DFT-HSE06 gives Cs₂NaLiSe₂ (#72) a calculated energy band gap of 3.27 eV.
DFT-HSE06 gives Rh2O3(II)-type ferric oxide a calculated energy band gap of 3.09 eV. In experiments on Fe2O3 (R-3c), the band gap is 2.3 eV (approximate).
DFT-HSE06 gives CsGeVF6 (P1) a calculated energy band gap of 3.77 eV.
r²SCAN+rVV10 gives C₆H₁₄N₂ (#14) a calculated energy band gap of 4.87 eV.
DFT-r2SCAN predicts that K₄NpPu₃O₁₂ (#12) has a calculated energy band gap of 0.70 eV.
DFT-HSE06 predicts that NaAgInGaTe4 (I-4) has a calculated energy band gap of 1.00 eV.
DFT-HSE06 gives Sc₂(SeO₃)₃ (scandium selenite) (#160) a calculated energy band gap of 4.19 eV.
DFT-HSE06 gives GdZnSbO (#129) a calculated energy band gap of 0.97 eV.
evGW@r²SCAN gives In2TeS5 (P1) a calculated energy band gap of 3.36 eV.
DFT-HSE06 gives CsTl₂MgCl₅ (#71) a calculated energy band gap of 4.69 eV.
DFT-HSE06 predicts that TaP₄S₄Cl₅ (#2) has a calculated energy band gap of 2.54 eV.
r²SCAN+D3(BJ)-ATM gives Zn₆SSeTe₄ (#156) a calculated energy band gap of 1.03 eV.